{"compound": "Rb2Cs2HgP2", "space_group": "R-3m", "method": "PET-MAD-S 1.6+D3(BJ) (machine-learned potential)", "G_Hill [GPa]": 7.72, "Young's modulus E in the Hill approximation [GPa]": 19.81, "stiffness matrix element C11 [GPa]": 26.62, "stiffness matrix element C12 [GPa]": 12.07, "stiffness matrix element C13 [GPa]": 6.00, "stiffness matrix element C33 [GPa]": 35.36}